DFT (r2SCAN) run on monoclinic CsRb₂Tl₃F₆ (space group C2/m) finished: hole mass (along b) = 2.2 m_e, hole mass (at 2° from c) = 5.5 m_e
DFT (r2SCAN) run on orthorhombic LaGaOS₂ (space group Pca2₁) finished: hole mass (along c) = 1.2 m_e, hole mass (along a) = 1.2 m_e, hole mass (along b) = 1.8 m_e
r2SCAN+rVV10 run on SbSiSe3 (space group R-3) finished: hole mass (in the ab plane) = 1.2 m_e, hole mass (along c) = 0.31 m_e
DFT (r2SCAN) run on monoclinic CaY₄S₇ (space group Cm) finished: hole mass (at 3° from the normal to the ab plane) = 0.36 m_e, hole mass (at 3° from a) = 1.7 m_e, hole mass (along b) = 2.6 m_e
DFT (r2SCAN) run on monoclinic LiGaTeS (space group Cc) finished: hole mass (at 3° from c) = 0.46 m_e, hole mass (along b) = 1.8 m_e, hole mass (at 3° from the normal to the bc plane) = 4.5 m_e
r2SCAN+rVV10 run on triclinic C₆H₂₀N₄Si (space group P1̄) finished: hole mass (at 4° from b) = 1.7 m_e, hole mass (at 17° from [101]) = 3.4 m_e, hole mass (at 21° from [10−1]) = 32 m_e
DFT (r2SCAN) run on trigonal MgZnO₂ (space group P3m1) finished: hole mass (in the ab plane) = 4.1 m_e, hole mass (along c) = 2.8 m_e
DFT (r2SCAN) run on InPO4 (space group C2221) finished: hole mass (along b) = 3.4 m_e, hole mass (along a) = 5.4 m_e, hole mass (along c) = 36 m_e
r2SCAN+rVV10 run on tetragonal C₂₄H₂₀AlCl₄P (space group I4̄) finished: hole mass (in the ab plane) = 16 m_e, hole mass (along c) = 4.2 m_e
r2SCAN+rVV10 run on Rb2CuCl3 (space group Pnma) finished: hole mass (along b) = 2.7 m_e, hole mass (along c) = 46 m_e
DFT (r2SCAN) run on orthorhombic Na₄AgF₅ (space group Immm) finished: hole mass (along b) = 0.76 m_e, hole mass (along a) = 7.8 m_e
r2SCAN+rVV10 run on monoclinic Sr₄AsSe₂I (space group P2/m) finished: hole mass (along b) = 0.27 m_e, hole mass (at 6° from [101]) = 1.7 m_e, hole mass (at 7° from [10−1]) = 4.3 m_e
DFT (r2SCAN) run on rhombohedral Na₄BeP₂ (space group R3̄m) finished: hole mass (in the ab plane) = 1.4 m_e, hole mass (along c) = 2.6 m_e